DFT results

| Compound | Symmetry | Functional | Result |
|---|---|---|---|
| C13H15F3N2OS | P21 | r²SCAN with spin–orbit coupling | spin splitting of the valence band 0.00 meV; spin splitting Δ$_{CB}$ 0.00 meV |
| BaYBS$_4$ | C2/m | r²SCAN | V/N 23.2 Å3/atom |